Computed values

## SrCaTi2N4 (P4mm)
MACE-MPA-0+D3(BJ) (machine-learned potential) results
formation enthalpy: -1.54 eV per atom

## AuNa6F12 (P-1, No. 2)
r2SCAN results
spin splitting between the valence band edges: 0.04 eV
energy separation between the spin-up and spin-down conduction band minima: 0.02 eV

## NiRhIr (Imm2)
r2SCAN results
avg. Bader charge (Ni): 0.23 e
avg. Bader charge (Rh): 0.00 e
avg. Bader charge (Ir): -0.23 e

## stillwellite-type strontium borophosphate
r2SCAN results
rms displacement of Sr along c at 298 K: 0.087 Å
rms displacement of Sr perpendicular to c at 298 K: 0.085 Å
rms displacement of B along c at 298 K: 0.070 Å
rms displacement of B perpendicular to c at 298 K: 0.081 Å
rms displacement of P along c at 298 K: 0.067 Å
rms displacement of P perpendicular to c at 298 K: 0.068 Å

## amorphous Zr0.51B0.2Si0.15P0.14
r2SCAN results
remark: a learned potential made the glass
mass per unit volume: 5.56 g/cm³

## amorphous O-Al-Mg (28.6 at.% Al and 14.3 at.% Mg, balance O), oxygen-site vacancy, mean over sites
HSE06 results
remark: this method failed its lab check; a learned potential made the glass; often metastable
(0/−) acceptor level above the valence band: 5.43 eV
(0/−) acceptor level below the conduction band: -0.26 eV
(−/2−) double acceptor level above the valence band: 5.08 eV
(−/2−) double acceptor level below the conduction band: 0.10 eV

## Rb2PdO2 (Immm)
LMBJ results
remark: doubtful
hole effective mass (harmonic mean over directions): 2.209 m0

## Pb6Se5 (C2/m, No. 12), n-type conduction
r2SCAN with spin–orbit coupling results
remark: The undoped crystal's own electrons and holes change the coefficient by 10 μV/K or more up to 10²¹ per cm³ at 300 K, up to 10²¹ at 600 K and up to 10²¹ at 900 K, and the second set's often at heavier doping and lower temperature too. Those values hang on the overlap, and on giving electrons and holes the same relaxation time. r2SCAN can close a real gap. HSE06 gives these bands no gap
S at carrier concentration 1e+18 cm⁻³ and T = 600 K: -14 μV/K
S at carrier concentration 1e+19 cm⁻³ and T = 600 K: -15 μV/K
S at carrier concentration 1e+20 cm⁻³ and T = 600 K: -23 μV/K
S at carrier concentration 1e+21 cm⁻³ and T = 600 K: -44 μV/K

## Ga3ZnPd4La2 (P-4m2, No. 115)
r2SCAN results
plasma energy ħω_p: 4.15 eV
rms electron group velocity at E_F: 4.36 ×10⁵ m/s
ρ_0λ product: 13.7 ×10⁻¹⁶ Ω m²
ω_p,min: 2.99 eV
largest intraband plasma frequency: 4.62 eV
product of resistivity and electron mean free path along the most favourable axis: 10.7 ×10⁻¹⁶ Ω m²

## C14H8Cl2N2O4 (P-1)
r2SCAN+rVV10 results
conduction-band effective mass: 33.00 m0

## NpCuBaS4 (P2_1/m, No. 11)
HSE06 results
computed E_gap: 0.00 eV

## Bi2TeSe2 (R3m, No. 160)
r2SCAN with spin–orbit coupling results
valence-band spin splitting Δ_v: 120 meV
linear spin-splitting coefficient for holes: 1.8 eV Å
spin-splitting energy ΔE (CB): 180 meV
spin-splitting parameter α of the conduction band: 2.9 eV Å

## Au3GeS4 (I-42m, No. 121)
SOGGA results
density of states N(E) averaged over approximately E_F ± 0.2 eV: 0.543 states/eV per atom

## Cs2S2O6 (caesium dithionate) (P6_3mc, No. 186), (11-20)-oriented surface, top layer O, then CsSO, from the bulk band edges
r2SCAN results
surface electron affinity: 0.93 eV

## AlNbO4 (Cmmm)
HSE06+BSE results
binding energy of the lowest Q = 0 exciton: 0.546 eV

## CeNiSn (P63/mmc)
r2SCAN results
remark: metallic, and in good metals electrons carry most of the heat
bulk modulus divided by modulus of rigidity: 2.54
v_l: 3.78 km s⁻¹
sound velocity v_T (shear mode): 1.92 km s⁻¹
average acoustic velocity: 2.15 km s⁻¹
Debye temperature: 227 K
minimum lattice contribution to the thermal conductivity: 0.53 W/(m·K)